Calculated properties

PbSb2O6-type calcium metaantimonate, neutral oxygen monovacancy, oxygen-rich environment | r²SCAN | ΔEf without atomic relaxation 4.41 eV | total magnetic moment change ΔM 0.0 μB